Compound  Functional  Remark  Result
P42/nmc Nb4O5(100) on I-42d CuAlS2(101)  r2SCAN+rVV10  this method failed a lab check: work of separation  work of separation 1.96 J/m²
XeF4(10-2) deposited on MgAl2O4(110)  r2SCAN+rVV10  -  work of separation 2.22 J/m²; shortest distance across 1.72 Å; interface dipole 1.55 eV
I4/mmm Na4OI2(001) on P-4m2 InGaAs2(100) [zincblende (110)]  r2SCAN+rVV10  -  work of separation 0.20 J/m²; shortest distance across 3.47 Å; interface dipole -0.41 eV
NiSi2(110) deposited on CsGeI3(11-20)  r2SCAN+rVV10  this method failed a lab check: work of separation  work of separation 0.24 J/m²
Pnma SrCaGe(001) on P63/mmc MoTe2(0001)  r2SCAN+rVV10  -  work of separation 0.628 J/m²; shortest distance across 3.25 Å; interface dipole -1.71 eV
Sr(111) on HfN(001) (rock salt structure)  r2SCAN+rVV10  -  work of separation 1.07 J/m²; work of adhesion (at most twice the metal's surface energy) 0.86 J/m²; contact angle 0 degrees; spacing 2.89 Å
Cu2MgSiS4(010) deposited on RbHoSe2(0001)  r2SCAN+rVV10  -  work of separation 0.20 J/m²; shortest distance across 3.37 Å; interface dipole 1.27 eV
I-4 Ni3P(101) on P41212 TeO2(101)  r2SCAN+rVV10  this method failed a lab check: work of separation  work of separation 1.04 J/m²
PdCoO2(0001) deposited on MnF2(101)  r2SCAN+rVV10  this method failed a lab check: work of separation  work of separation 1.88 J/m²
Fm-3m Th(111) on Pmc21 AlGaN2(010) [wurtzite (10-10)]  r2SCAN+rVV10  this method failed a lab check: work of separation  work of separation 2.69 J/m²
TiW(110) [bcc (110)] deposited on MgF2(110)  r2SCAN+rVV10  this method failed a lab check: work of separation  work of separation 1.20 J/m²
TaIr3(100) deposited on ZrSiS(001)  r2SCAN+rVV10  -  work of separation 2.55 J/m²; shortest distance across 2.34 Å; contact potential 0.23 eV
Immm Rb2PtS2(011) on P-3m1 La2O3(0001)  r2SCAN+rVV10  -  work of separation 0.502 J/m²; shortest distance across 2.78 Å; interface dipole -1.11 eV
Sn(100) deposited on V3Si(111)  r2SCAN+rVV10  -  work of separation 3.00 J/m²; shortest distance across 2.74 Å; contact potential 0.321 eV
F-43m CdS(111)A on I222 Ag2BaSnSe4(010)  r2SCAN+rVV10  -  work of separation 0.648 J/m²; shortest distance across 2.50 Å; interface dipole -0.412 eV
AgInSe2(110) deposited on CaCrO4(101)  r2SCAN+rVV10  -  work of separation 0.46 J/m²; shortest distance across 2.23 Å; interface dipole 1.87 eV
MgO2H2(0001) deposited on Sb2Te3(0001)  r2SCAN+rVV10  -  work of separation 0.22 J/m²; shortest distance across 2.61 Å; interface dipole -0.20 eV
Pd(100) deposited on Cu2ZnGeSe4(001)  r2SCAN+rVV10  this method failed a lab check: work of separation  work of separation 1.70 J/m²
Ba2ZrS4(001) deposited on FeSe2(010)  r2SCAN+rVV10  -  work of separation 0.534 J/m²; shortest distance across 2.66 Å; interface dipole -1.31 eV
SrGa2Te4(010) deposited on Te(10-10)  r2SCAN+rVV10  -  work of separation 0.33 J/m²; shortest distance across 3.18 Å; interface dipole -0.51 eV
VB(010) deposited on ScAl3(100)  r2SCAN+rVV10  -  work of separation 5.32 J/m²; shortest distance across 2.43 Å; contact potential -0.05 eV
PrHg(100) deposited on GeS(001)  r2SCAN+rVV10  this method failed a lab check: work of separation  work of separation 2.01 J/m²
Ti5Al2C3(0001) deposited on AgInSe2(103)  r2SCAN+rVV10  this method failed a lab check: work of separation  work of separation 3.18 J/m²
Zr(0001) deposited on NiMnSb(111)  r2SCAN+rVV10  -  work of separation 3.33 J/m²; shortest distance across 2.54 Å; contact potential 0.61 eV
Fm-3m Tl2PtCl6(111) on P-6m2 InSe(0001)  r2SCAN+rVV10  -  work of separation 0.26 J/m²; shortest distance across 3.41 Å; interface dipole 0.11 eV
V3B2(100) deposited on SnF4(001)  r2SCAN+rVV10  this method failed a lab check: work of separation  work of separation 3.24 J/m²
YMg(110) deposited on Y2O3(110)  r2SCAN+rVV10  this method failed a lab check: work of separation  work of separation 1.92 J/m²
Sc5Ge3(10-10) deposited on Co3O4(110)  r2SCAN+rVV10  this method failed a lab check: work of separation  work of separation 4.23 J/m²
Ti(0001)/Ti-terminated Ti2AlN(0001)  r2SCAN+rVV10  this method failed its lab check  work of separation 4.61 J/m²; work of adhesion (at most twice the metal's surface energy) 4.61 J/m²; contact angle 24 degrees
RbCl(100) deposited on Ge(100)  r2SCAN+rVV10  -  work of separation 0.273 J/m²; shortest distance across 2.49 Å; interface dipole -1.34 eV
Li3As(10-11) deposited on CaGeN2(100), coincidence cell 2  r2SCAN+rVV10  -  work of separation 1.59 J/m²; shortest distance across 1.88 Å; interface dipole -0.815 eV
SnO2(100) deposited on BaO(100)  r2SCAN+rVV10  -  work of separation 0.618 J/m²; shortest distance across 2.88 Å; interface dipole 2.41 eV